a constant relaxation time in r2SCAN with spin-orbit coupling gives mercurous oxide (Hg<sub>2</sub>O) in P2<sub>1</sub>/m (temperature: 600, doping: 20) a Seebeck coefficient with 10²⁰ electrons per cm³ at 600 K from the bands alone of -216 μV/K and a Seebeck coefficient with 10²⁰ holes per cm³ at 600 K from the bands alone of 219 μV/K.